First-principles data

| crystal | symmetry | case | method | result |
|---|---|---|---|---|
| orthorhombic BaSrSi | Pnma, No. 62 | - | DFT-r2SCAN | Vzz(Ba) 5.34 ×10²¹ V/m²; Ba-site field-gradient asymmetry parameter 0.97; absolute value of eQV_zz/h at the barium nucleus 30.5 MHz; maximum barium nuclear quadrupole resonance (NQR) frequency 17.5 MHz; Vzz(Sr) 3.21 ×10²¹ V/m²; Sr-site field-gradient asymmetry parameter 0.05 |
| AgRuF4 | P21/c | - | LAK | computed VBM–CBM gap 0.9 eV |
| RbTiCl4 | C2/c | - | r2SCAN+U+rVV10 | net magnetization 0.2 μ_B/atom |
| orthorhombic AgScSnS3 | Pnma, No. 62 | - | DFT-r2SCAN | average volume per atom 22 Å^3/atom |
| monoclinic KAl2Br7 | P2_1/c, No. 14 | (0 0 1)-oriented surface, terminated by Br (out of KBr3), with AlBr, Br, KBr2 (out of KBr3) and Br beneath | r2SCAN+rVV10 | offset of occupied surface levels above the VB edge 0.13 eV; isotropic surface stress f (tensile positive) 0.1 N/m |
| triclinic CaSn2O5 | P-1, No. 2 | (0 0 1)-oriented surface, terminated by a half-occupied layer of Sn, with O beneath | DFT-r2SCAN | shift of the outer Sn atoms toward the vacuum, relative to the slab midplane -1.45 Å |
| double perovskite Sr2AlTaO6 | Fm-3m, No. 225 | - | DFT-HSE06 | computed VBM–CBM gap 5.2 eV |
| monoclinic C7H8BiBr3Te | P2_1/c, No. 14 | - | r2SCAN shifted to the HSE06 gap+SOC | n(589 nm) at 48° from c 2.24; refractive index nb at 589 nm 2.29; 589 nm refractive index along an indicatrix axis inclined at 38° to a 2.52 |